CCsFO3Pb (P-6m2) by WC => volume of the conventional unit cell (Z = 1) 123.5 Å³
Cu2Ge3O8 (C2/m) by r²SCAN+U => volume of the unit cell (Z = 2) 267.8 Å³